Co₆Mo₂P₃ (Pmmn) / r²SCAN / ⟨V_Bader⟩(Mo): 13.2 Å3 / ⟨V_Bader⟩(Co): 10.1 Å3 / ⟨V_Bader⟩(P): 12.9 Å3